According to HSE06 hybrid DFT, rhombohedral MgZn₄S₂Se₃ (R3m, rhombohedral) has a lowest optical phonon at the zone centre (negative if imaginary) of 37.60 cm⁻¹. At the r2SCAN+rVV10 level, monoclinic lithium trititanate (Li₂Ti₃O₇) (P2₁/m, monoclinic) shows a density of 3.48 g/cm³, an energy above competing phases of 30 meV/atom and a cohesive energy of 6.28 eV/atom. According to r2SCAN+rVV10 shifted to the HSE06 gap, Cs2HgCl2F2 (I4/mmm) has a refractive index at 589 nm (across c) of 1.69 and a refractive index at 589 nm (along c) of 1.81. At the r2SCAN+rVV10 level, monoclinic CsYAs₂S₇ (C2, monoclinic) shows an electron density of states mass of 0.73 m_e, an effective density of conduction states at 300 K of 1.6e+19 per cm³, a distance to the next conduction band of 0.57 eV, a hole mass of 2.9 m_e, a hole density of states mass of 2.9 m_e and an effective density of valence states at 300 K of 1.2e+20 per cm³. According to r2SCAN+DMFT at 600 K, paramagnetic, cubic Mn₃ReN₄ (P4̄3m, cubic) (double counting: following, kelvin: 600) has a paramagnet's gap by DMFT of 0.0 eV and a largest instantaneous local moment along one axis by DMFT of 4.27 μB. According to r2SCAN+U, orthorhombic MgInMoO₄ (Imma, orthorhombic) has a shear modulus of 58.4 GPa, a Young's modulus of 155 GPa, a Poisson ratio of 0.33, a density of 5.69 g/cm³, a hydrostatic bulk modulus of 150 GPa and a universal anisotropy index of 0.16. According to r2SCAN meta-GGA, tetragonal Pt₁₂Ga₃Si (P4/mmm, tetragonal) has a field gradient's asymmetry (Si) of 0.00. At the r2SCAN meta-GGA level, Sr2Bi2O2S3 (C2/m) shows a strongest infrared line of 102 cm-1, a strongest infrared line's intensity of 1547 km/mol, a total infrared intensity of 6686 km/mol and a highest polar longitudinal frequency of 599 cm-1. At the HSE06 hybrid DFT level, triclinic C₁₂H₁₆CuN₂O₈ (P1̄, triclinic) shows a sizes of the largest moments within atomic spheres (Cu) of 0.76 μB. According to SevenNet-0 (machine-learned potential), tetragonal CaFe₂Al₃ (P4/mmm, tetragonal) (same cell size and shape as CaRu₂Al₃) has a lowest optical phonon at the zone centre (negative if imaginary) of 86.69 cm⁻¹. According to r2SCAN meta-GGA, Ag6Mo2O7ClF3 (P3m1) has a shear modulus of 8.7 GPa, a Young's modulus of 25.1 GPa, a Poisson ratio of 0.44, a density of 6.11 g/cm³, a hydrostatic bulk modulus of 69.7 GPa and a universal anisotropy index of 1.6. According to HSE06+SOC, HfZr2Pt4Sb4 (I-42m) has a undoped conductivity over relaxation time (a, 600 K) of 7.5e-05 ×10¹⁸ per Ω m s, a undoped conductivity over relaxation time (a, 900 K) of 0.0060 ×10¹⁸ per Ω m s, a undoped conductivity over relaxation time (c, 600 K) of 4e-05 ×10¹⁸ per Ω m s and a undoped conductivity over relaxation time (c, 900 K) of 0.0038 ×10¹⁸ per Ω m s. At the r2SCAN+SOC level, positive charge carriers (holes) in monoclinic Sc₄OsCl₄ (C2/c, monoclinic) (remark: The undoped crystal's own electrons and holes change the coefficient by 10 μV/K or more up to 10¹⁸ per cm³ at 600 K and up to 10²⁰ at 900 K, and the second set's often at heavier doping and lower temperature too. Those values hang on the gap, and on giving electrons and holes the same relaxation time. r2SCAN usually makes a gap too narrow. HSE06 gives these bands a gap of 1.30 eV) shows a Seebeck coefficient at 300 K (doping 1e+18 per cm³) of 682 μV/K, a Seebeck coefficient at 300 K (doping 1e+19 per cm³) of 484 μV/K, a Seebeck coefficient at 300 K (doping 1e+20 per cm³) of 285 μV/K and a Seebeck coefficient at 300 K (doping 1e+21 per cm³) of 84 μV/K. At the r2SCAN meta-GGA level, hexagonal Ti₅Ga₃S (P6₃/mcm, hexagonal) shows a shear modulus of 93.0 GPa, a Young's modulus of 225 GPa, a Poisson ratio of 0.21, a density of 5.62 g/cm³, a hydrostatic bulk modulus of 129 GPa and a universal anisotropy index of 0.03. At the r2SCAN meta-GGA level, hexagonal HfCuIn (P6₃mc, hexagonal) shows a reflectance (450 nm) of 46 %, a reflectance (550 nm) of 45 %, a reflectance (633 nm) of 49 % and a reflectance (650 nm) of 51 %. According to r2SCAN meta-GGA, L21 Co₂HfAl has a volume of 13.7 Å³ per atom. According to PET-OMat-S (machine-learned potential), rhombohedral ZrRuSi₂ (R3̄m, rhombohedral) has a bulk modulus of 157 GPa. According to r2SCAN meta-GGA, tetragonal Y₄ZrZn₅ (P4/mmm, tetragonal) (remark: metallic, and in good metals electrons carry most of the heat) has a bulk over shear modulus of 1.84, a longitudinal sound speed of 4.58 km/s, a transverse sound speed of 2.57 km/s, a mean sound speed of 2.86 km/s, a Debye temperature of 305 K and a minimum lattice thermal conductivity of 0.69 W/(m K). According to r2SCAN+rVV10, rhombohedral KTbS₂ (R3̄m, rhombohedral) has a formation energy of -2.20 eV per atom. According to r2SCAN+U, orthorhombic La₃MoO₇ (Cmcm, orthorhombic) has a magnetic moment of 0.00 μB per atom. At the r2SCAN meta-GGA level, orthorhombic LuScMg₄Rh₄ (Amm2, orthorhombic) shows a bulk modulus of 100 GPa. According to r2SCAN+rVV10, monoclinic RbNbOBr₄ (C2, monoclinic) has a mean Bader charge (Rb) of 0.84 e, a mean Bader charge (Nb) of 2.42 e, a mean Bader charge (O) of -1.04 e and a mean Bader charge (Br) of -0.56 e. At the r2SCAN meta-GGA level, a neutral Co vacancy in Hf2V3Co (R-3m) (24-atom cell, from the pure elements) shows a formation energy of 3.88 eV. At the r2SCAN meta-GGA level, hexagonal plutonium(III) hydride (P6₃/mmc, hexagonal) shows an energy above hull of 0.0 meV/atom, a cohesive energy of 3.15 eV/atom, a density of 10.03 g/cm³ and a formation energy with spin-orbit coupling of -0.589 eV/atom. Measurements on it find a density of 9.61 g/cm³ (PuH3 type, hexagonal, X-ray). Measurements on PuH3 (phase not stated) find a formation enthalpy of -33 kcal/mol (298 K). According to r2SCAN meta-GGA, tetragonal LiGeBO₄ (I4̄, tetragonal) has an elastic constant (C11) of 176 GPa, an elastic constant (C12) of 36.8 GPa, an elastic constant (C13) of 76.1 GPa, an elastic constant (C33) of 154 GPa, an elastic constant (C44) of 79.5 GPa and an elastic constant (C66) of 66.2 GPa. At the r2SCAN meta-GGA level, triclinic Ca₄HfN₄ (P1̄, triclinic) shows a highest polar longitudinal frequency of 710 cm-1. According to r2SCAN meta-GGA, rhombohedral Ba₆Lu₂W₃O₁₈ (R3̄m, rhombohedral) has an energy above hull of 0.0 meV/atom, a cohesive energy of 6.45 eV/atom, a density of 7.91 g/cm³ and a formation energy with spin-orbit coupling of -3.133 eV/atom. At the r2SCAN meta-GGA level, monoclinic BaMg₃Al (P2₁/m, monoclinic) shows an electrons per atom (filled shells, Ba 5p) of 6.0, a band centre from the Fermi level (filled shells, Ba 5p) of -14.04 eV, an electrons per atom (filled shells, Al 3p) of 3.8 and a band centre from the Fermi level (filled shells, Al 3p) of -1.79 eV. At the TM level, a neutral Pd antisite on the Si site in tetragonal SrMgPdSi₂ (I4̄m2, tetragonal) (supercell size: 25 atoms) shows a density of states within about 0.4 eV of the Fermi level of 0.401 states/eV per atom. At the r2SCAN meta-GGA level, tetragonal Nb₅VW₄ (P4/mmm, tetragonal) shows an elastic constant (C11) of 343 GPa, an elastic constant (C12) of 139 GPa, an elastic constant (C13) of 147 GPa, an elastic constant (C33) of 314 GPa, an elastic constant (C44) of 45.3 GPa and an elastic constant (C66) of 54.6 GPa. According to r2SCAN+U+rVV10, monoclinic Tl₃In₃CrCl₈ (C2/m, monoclinic) has a sizes of spin moments (with spin-orbit coupling, Cr) of 3.48 μB. At the r2SCAN meta-GGA level, Au3Zn4 (Immm) shows an interband ε2 (0.5 eV) of 87, an interband ε2 (0.75 eV) of 56, an interband ε2 (1 eV) of 40, an interband ε2 (1.25 eV) of 23, an interband ε2 (1.5 eV) of 16 and an interband ε2 (2 eV) of 9.9.